r2SCAN meta-GGA gives Pt8ZnAl2 [C2/m] a ħω_p (intraband, unscreened) of 3.59 eV, a lowest unscreened intraband plasma energy over electric-field directions of 3.28 eV, a plasmonic quality factor −ε_1/ε_2 at 633 nm of 0.31, an opaque-surface solar absorptance α_sol of 35 %, a daylight transmittance of a 10 nm film of 20 % and an energy width ΔE of the hyperbolic window of 0.00 eV.
r2SCAN+rVV10 gives InZr4Se8 [R-3m] a ħω_p (intraband, unscreened) of 1.99 eV, a lowest unscreened intraband plasma energy over electric-field directions of 0.78 eV, a lowest plasmon energy of 17.57 eV, an opaque-surface solar absorptance α_sol of 67 %, a daylight transmittance of a 10 nm film of 34 % and an energy width ΔE of the hyperbolic window of 0.04 eV.
r2SCAN meta-GGA predicts that CoPtGa2 [P4/mmm] has a ħω_p (intraband, unscreened) of 6.14 eV, a lowest unscreened intraband plasma energy over electric-field directions of 5.49 eV, a lowest plasmon energy of 19.47 eV, an opaque-surface solar absorptance α_sol of 43 %, a daylight transmittance of a 10 nm film of 33 % and an energy width ΔE of the hyperbolic window of 0.00 eV.
r2SCAN meta-GGA gives IrZn6 [Fm-3m] a ħω_p (intraband, unscreened) of 4.44 eV, a lowest plasmon energy of 13.74 eV, an opaque-surface solar absorptance α_sol of 42 %, a daylight transmittance of a 10 nm film of 36 % and a mean ε2 over 800–2500 nm (interband only, no Drude term) of 46.